First-principles data

formula	symmetry	method	remark	result	experiment
Al2GaBiS6	C2/c	r²SCAN shifted to the HSE06 gap + SOC	-	static index of refraction (electronic only) 2.46; ε∞ 6.04; refractive index n (λ = 589 nm) 2.70; double refraction at long wavelengths 0.173; birefringence Δn at 589 nm 0.288; direct absorption edge (α = 1 μm⁻¹) 2.38 eV	-
MgBaSe2	Pnma	r²SCAN+rVV10 shifted to the HSE06 gap	-	static index of refraction (electronic only) 2.29; ε∞ 5.26; refractive index n (λ = 589 nm) 2.41; double refraction at long wavelengths 0.029; birefringence Δn at 589 nm 0.042; direct absorption edge (α = 1 μm⁻¹) 3.39 eV	-
PtCuSbS3	P212121	r²SCAN shifted to the HSE06 gap	-	static index of refraction (electronic only) 3.82; ε∞ 14.6; refractive index n (λ = 589 nm) 4.18; double refraction at long wavelengths 0.379; birefringence Δn at 589 nm 0.345; direct absorption edge (α = 1 μm⁻¹) 1.44 eV	-
C14H23NOSi	P-1	r²SCAN+rVV10 shifted to the HSE06 gap	-	static index of refraction (electronic only) 1.61; ε∞ 2.58; refractive index n (λ = 589 nm) 1.62; double refraction at long wavelengths 0.062; birefringence Δn at 589 nm 0.066; Abbe number Vd 64	-
Mn3CoMgO8	R-3m	r²SCAN+U shifted to the HSE06 gap	-	static index of refraction (electronic only) 2.31; ε∞ 5.32; refractive index n (λ = 589 nm) 2.48; double refraction at long wavelengths 0.345; birefringence Δn at 589 nm 0.434; direct absorption edge (α = 1 μm⁻¹) 2.67 eV	-
C2H3N3S	P21/c	r²SCAN+rVV10 shifted to the HSE06 gap	-	static index of refraction (electronic only) 1.86; ε∞ 3.45; refractive index n (λ = 589 nm) 1.91; double refraction at long wavelengths 0.257; birefringence Δn at 589 nm 0.274; Abbe number Vd 24	-
SnNpKBr6	P-31c	r²SCAN+rVV10 shifted to the HSE06 gap	-	static index of refraction (electronic only) 1.84; ε∞ 3.37; refractive index n (λ = 589 nm) 1.88; double refraction at long wavelengths 0.025; birefringence Δn at 589 nm 0.027; Abbe number Vd 28	-
CaFeF5	P21/c	r²SCAN+U shifted to the HSE06 gap	-	static index of refraction (electronic only) 1.48; ε∞ 2.19; refractive index n (λ = 589 nm) 1.50; double refraction at long wavelengths 0.021; birefringence Δn at 589 nm 0.024; Abbe number Vd 48	-
NaBe2GaCl6	C2/c	r²SCAN shifted to the HSE06 gap	-	static index of refraction (electronic only) 1.77; ε∞ 3.13; refractive index n (λ = 589 nm) 1.80; double refraction at long wavelengths 0.041; birefringence Δn at 589 nm 0.044; Abbe number Vd 33	-
Tl5GaF8	F-43m	r²SCAN shifted to the HSE06 gap	-	static index of refraction (electronic only) 1.77; ε∞ 3.14; refractive index n (λ = 589 nm) 1.82; Abbe number Vd 22; direct absorption edge (α = 1 μm⁻¹) 4.76 eV; computed optical absorption onset relative to Eg 0.11 eV	-
K4IrO4	C2/m	r²SCAN shifted to the HSE06 gap	-	static index of refraction (electronic only) 1.85; ε∞ 3.43; refractive index n (λ = 589 nm) 1.93; double refraction at long wavelengths 0.285; birefringence Δn at 589 nm 0.351; direct absorption edge (α = 1 μm⁻¹) 2.49 eV	-
NiRb4F6	R-3c	r²SCAN+U shifted to the HSE06 gap	-	static index of refraction (electronic only) 1.47; ε∞ 2.17; refractive index n (λ = 589 nm) 1.48; double refraction at long wavelengths 0.003; birefringence Δn at 589 nm 0.004; Abbe number Vd 82	-
RhMgCsF6	Imma	r²SCAN shifted to the HSE06 gap	-	static index of refraction (electronic only) 1.58; ε∞ 2.48; refractive index n (λ = 589 nm) 1.60; double refraction at long wavelengths 0.066; birefringence Δn at 589 nm 0.090; Abbe number Vd 33	-
K2PdS2O8	P-1	r²SCAN shifted to the HSE06 gap	-	static index of refraction (electronic only) 1.62; ε∞ 2.61; refractive index n (λ = 589 nm) 1.65; double refraction at long wavelengths 0.153; birefringence Δn at 589 nm 0.186; Abbe number Vd 28	-
Zn2CsSbBr8	R-3	r²SCAN+rVV10 shifted to the HSE06 gap	-	static index of refraction (electronic only) 2.08; ε∞ 4.31; refractive index n (λ = 589 nm) 2.18; double refraction at long wavelengths 0.011; birefringence Δn at 589 nm 0.014; Abbe number Vd 13	-
Ba5Sb2O2	C2/m	r²SCAN+rVV10 shifted to the HSE06 gap	-	static index of refraction (electronic only) 2.74; ε∞ 7.49; refractive index n (λ = 589 nm) 3.65; double refraction at long wavelengths 0.161; birefringence Δn at 589 nm 0.573; direct absorption edge (α = 1 μm⁻¹) 1.65 eV	-
Zr2AmLaO7	Imma	r²SCAN shifted to the HSE06 gap	-	static index of refraction (electronic only) 1.99; ε∞ 3.98; refractive index n (λ = 589 nm) 2.03; double refraction at long wavelengths 0.035; birefringence Δn at 589 nm 0.048; Abbe number Vd 37	-
C14H14O7Zn	P21	r²SCAN+rVV10 shifted to the HSE06 gap	-	static index of refraction (electronic only) 1.79; ε∞ 3.19; refractive index n (λ = 589 nm) 1.85; double refraction at long wavelengths 0.386; birefringence Δn at 589 nm 0.471; Abbe number Vd 15	-
Tl3KCl4	Cmmm	r²SCAN+rVV10 shifted to the HSE06 gap	-	static index of refraction (electronic only) 1.96; ε∞ 3.85; refractive index n (λ = 589 nm) 2.04; double refraction at long wavelengths 0.005; birefringence Δn at 589 nm 0.005; Abbe number Vd 17	-
Ru2Nd2O7	Fd-3m	r²SCAN shifted to the HSE06 gap	4f levels left out	static index of refraction (electronic only) 2.63; ε∞ 6.92; refractive index n (λ = 589 nm) 3.13; direct absorption edge (α = 1 μm⁻¹) 1.78 eV; computed optical absorption onset relative to Eg 0.22 eV; direct absorption edge (α = 10 μm⁻¹) 2.01 eV	-
CrAl2O5	C2/c	r²SCAN+U shifted to the HSE06 gap	-	static index of refraction (electronic only) 2.19; ε∞ 4.80; refractive index n (λ = 589 nm) 2.48; double refraction at long wavelengths 0.226; birefringence Δn at 589 nm 0.398; direct absorption edge (α = 1 μm⁻¹) 2.22 eV	-
Sn2ZrF8	C2/m	r²SCAN+rVV10 shifted to the HSE06 gap	-	static index of refraction (electronic only) 1.82; ε∞ 3.32; refractive index n (λ = 589 nm) 1.86; double refraction at long wavelengths 0.026; birefringence Δn at 589 nm 0.031; Abbe number Vd 31	-
Sr2SiTe2Se2	P21/m	r²SCAN+rVV10 shifted to the HSE06 gap	-	static index of refraction (electronic only) 2.52; ε∞ 6.33; refractive index n (λ = 589 nm) 2.73; double refraction at long wavelengths 0.159; birefringence Δn at 589 nm 0.248; direct absorption edge (α = 1 μm⁻¹) 2.65 eV	-
CrYF5	P21/c	r²SCAN+U shifted to the HSE06 gap	-	static index of refraction (electronic only) 1.43; ε∞ 2.05; refractive index n (λ = 589 nm) 1.44; double refraction at long wavelengths 0.008; birefringence Δn at 589 nm 0.008; Abbe number Vd 68	-
KIO4	I41/a	r²SCAN shifted to the HSE06 gap	-	static index of refraction (electronic only) 1.72; ε∞ 2.95; refractive index n (λ = 589 nm) 1.75; double refraction at long wavelengths 0.010; birefringence Δn at 589 nm 0.009; Abbe number Vd 32	refractive index = 1.6205 (tetragonal, at 589 nm)
BiOSe	I4/mmm	r²SCAN shifted to the HSE06 gap	-	static index of refraction (electronic only) 3.17; ε∞ 10.0; refractive index n (λ = 589 nm) 3.25; double refraction at long wavelengths 0.228; birefringence Δn at 589 nm 0.390; direct absorption edge (α = 1 μm⁻¹) 1.28 eV	-
YP3O9	P21/m	r²SCAN shifted to the HSE06 gap	-	static index of refraction (electronic only) 1.56; ε∞ 2.43; refractive index n (λ = 589 nm) 1.57; double refraction at long wavelengths 0.025; birefringence Δn at 589 nm 0.026; Abbe number Vd 76	-
C8H4ClNO2	Pna21	r²SCAN+rVV10 shifted to the HSE06 gap	-	static index of refraction (electronic only) 1.89; ε∞ 3.59; refractive index n (λ = 589 nm) 1.99; double refraction at long wavelengths 0.094; birefringence Δn at 589 nm 0.113; direct absorption edge (α = 1 μm⁻¹) 2.64 eV	-
PaCs2At6	Fm-3m	r²SCAN+rVV10 shifted to the HSE06 gap	-	static index of refraction (electronic only) 1.96; ε∞ 3.85; refractive index n (λ = 589 nm) 2.02; Abbe number Vd 24; direct absorption edge (α = 1 μm⁻¹) 4.16 eV; computed optical absorption onset relative to Eg 1.01 eV	-
SbO2	Pnna	r²SCAN shifted to the HSE06 gap	-	static index of refraction (electronic only) 2.13; ε∞ 4.54; refractive index n (λ = 589 nm) 2.20; double refraction at long wavelengths 0.102; birefringence Δn at 589 nm 0.115; Abbe number Vd 21	SbO2 (cervantite, Pna21): refractive index = 2 (at 589 nm, single value listed)
SnYCsI6	P312	r²SCAN+rVV10 shifted to the HSE06 gap	-	static index of refraction (electronic only) 2.06; ε∞ 4.24; refractive index n (λ = 589 nm) 2.19; double refraction at long wavelengths 0.060; birefringence Δn at 589 nm 0.098; Abbe number Vd 10	-
Rb2NiVS4	Fddd	r²SCAN+rVV10 shifted to the HSE06 gap	-	static index of refraction (electronic only) 2.30; ε∞ 5.27; refractive index n (λ = 589 nm) 2.42; double refraction at long wavelengths 0.405; birefringence Δn at 589 nm 0.982; direct absorption edge (α = 1 μm⁻¹) 2.05 eV	-